First-principles data

According to r²SCAN, Reuss's bound at 300 K, MnAl2Ge (Cmcm) has a r2SCAN Reuss-averaged bulk modulus at 300 K of 84.6 GPa.
At the r²SCAN, Reuss's bound at 300 K level, zinc-blende aluminum phosphide shows a r2SCAN Reuss-averaged bulk modulus at 300 K of 88.7 GPa. Experiment gives it a bulk modulus of 95 GPa.